DFT results

According to r2SCAN, Zr4C2SbS (P-6m2) has an a-axis length of 3.440 Å, a lattice constant c of 13.09 Å, a crystallographic density D_x of 6.720 g cm⁻³ and a mean nearest-neighbour distance of 2.463 Å.